Ba2Pd4ZnGe3 (P-4m2)
functional: r²SCAN
unscreened free-electron (Drude) plasma energy: 4.17 eV
minimum unscreened ħω_p over polarizations: 3.13 eV
energy of the lowest plasmon mode: 11.98 eV
plasmonic FOM (−Re ε/Im ε) at 633 nm: 0.53
solar absorptance at zero transmittance: 38 %
light transmittance τv of a 10 nm layer: 41 %

As1 S1 Sc2 (R-3m)
functional: r²SCAN
unscreened free-electron (Drude) plasma energy: 4.93 eV
minimum unscreened ħω_p over polarizations: 4.85 eV
energy of the lowest plasmon mode: 18.64 eV
solar absorptance at zero transmittance: 55 %
light transmittance τv of a 10 nm layer: 53 %
hyperbolic window width: 0.00 eV

Ba2 Ho1 O6 Re1 (Fm-3m)
functional: r²SCAN
unscreened free-electron (Drude) plasma energy: 1.72 eV
energy of the lowest plasmon mode: 0.93 eV
energy width of the transparent range above the plasmon: 0.29 eV
solar absorptance at zero transmittance: 78 %
light transmittance τv of a 10 nm layer: 97 %
interband ε2 averaged over 800–2500 nm: 2.5

Co1 Nb2 Zr1 (P21/m)
functional: r²SCAN
unscreened free-electron (Drude) plasma energy: 3.69 eV
minimum unscreened ħω_p over polarizations: 2.80 eV
energy of the lowest plasmon mode: 18.52 eV
plasmonic FOM (−Re ε/Im ε) at 633 nm: 0.18
solar absorptance at zero transmittance: 36 %
light transmittance τv of a 10 nm layer: 16 %

La1 Rb2 S4 Th1 (P2/m)
functional: r²SCAN+rVV10
unscreened free-electron (Drude) plasma energy: 2.18 eV
minimum unscreened ħω_p over polarizations: 1.85 eV
energy of the lowest plasmon mode: 11.65 eV
solar absorptance at zero transmittance: 83 %
light transmittance τv of a 10 nm layer: 84 %
hyperbolic window width: 0.00 eV

C2 Cr3 Ge1 (P63/mmc)
functional: r²SCAN
unscreened free-electron (Drude) plasma energy: 3.51 eV
minimum unscreened ħω_p over polarizations: 2.70 eV
energy of the lowest plasmon mode: 12.67 eV
solar absorptance at zero transmittance: 45 %
light transmittance τv of a 10 nm layer: 25 %
hyperbolic window width: 0.00 eV

Nb6PtGe (Pm-3)
functional: r²SCAN
unscreened free-electron (Drude) plasma energy: 3.11 eV
energy of the lowest plasmon mode: 20.76 eV
plasmonic FOM (−Re ε/Im ε) at 633 nm: 0.23
solar absorptance at zero transmittance: 34 %
light transmittance τv of a 10 nm layer: 14 %
interband ε2 averaged over 800–2500 nm: 61

Bi1 C1 Ti2 (P63/mmc)
functional: r²SCAN
unscreened free-electron (Drude) plasma energy: 5.09 eV
minimum unscreened ħω_p over polarizations: 3.02 eV
energy of the lowest plasmon mode: 16.06 eV
plasmonic FOM (−Re ε/Im ε) at 633 nm: 0.15
solar absorptance at zero transmittance: 41 %
light transmittance τv of a 10 nm layer: 29 %

TiRhIrCu (Pmmm)
functional: r²SCAN
unscreened free-electron (Drude) plasma energy: 4.34 eV
minimum unscreened ħω_p over polarizations: 3.32 eV
energy of the lowest plasmon mode: 23.07 eV
solar absorptance at zero transmittance: 37 %
light transmittance τv of a 10 nm layer: 8 %
hyperbolic window width: 0.00 eV

Lu (P63/mmc)
functional: r²SCAN
unscreened free-electron (Drude) plasma energy: 3.62 eV
minimum unscreened ħω_p over polarizations: 3.35 eV
energy of the lowest plasmon mode: 13.21 eV
solar absorptance at zero transmittance: 48 %
light transmittance τv of a 10 nm layer: 24 %
hyperbolic window width: 0.00 eV

Au6 Sc2 Zn1 (P42/mnm)
functional: r²SCAN
unscreened free-electron (Drude) plasma energy: 4.02 eV
minimum unscreened ħω_p over polarizations: 3.74 eV
energy of the lowest plasmon mode: 11.27 eV
plasmonic FOM (−Re ε/Im ε) at 633 nm: 0.72
solar absorptance at zero transmittance: 36 %
light transmittance τv of a 10 nm layer: 34 %

Rh2 Si4 Y3 (C2/m)
functional: r²SCAN
unscreened free-electron (Drude) plasma energy: 2.88 eV
minimum unscreened ħω_p over polarizations: 2.15 eV
energy of the lowest plasmon mode: 16.37 eV
solar absorptance at zero transmittance: 48 %
light transmittance τv of a 10 nm layer: 30 %
hyperbolic window width: 0.00 eV